Simulation summary

With r²SCAN+D4, we obtain for Hg7Br4 (C2/m) a magnetic moment per formula unit of 0.00 μB. With DFT-PBE, we obtain for NbNaB4 (P6/mmm) a total magnetic moment of 0.00 μB/formula unit. With r²SCAN+rVV10, we obtain for GaCdSbTe (R3m) a total magnetic moment per formula unit of 0.00 Bohr magnetons. Calculations on VBa2P4 (I-42d) with DFT-r2SCAN yield a net moment per formula unit of 1.00 μB. Calculations on CrKSe2 (R-3m) with DFT (LDA) yield a net magnetic moment of 3.0 μB/formula unit. Calculations on SnGe (C2/m) with DFT-r2SCAN yield a magnetic moment per formula unit of 0.00 μB. Calculations on C18H12AuS12 (P-1) with r²SCAN+rVV10 yield a magnetic moment of 0.35 μB/formula unit. Calculations on Rb2FeO4 (rubidium ferrate) (Cmcm) with DFT-PBEsol (remark: another spin order may be lower) yield a magnetic moment per formula unit of 2.00 μB. Calculations on SnRbCsTeS2 (C2/m) with r²SCAN+rVV10 yield a magnetic moment of 0.00 μB per formula unit. Calculations on Re3RuO12 (P321) with DFT-r2SCAN yield a total magnetic moment of 0.00 μB per formula unit. With DFT-r2SCAN, we obtain for AgRuS2O8 (C2/m) a total magnetic moment of 0.00 μB per formula unit. Calculations on CuY (Cmcm) with DFT-r2SCAN yield a magnetic moment per formula unit of 0.00 μB.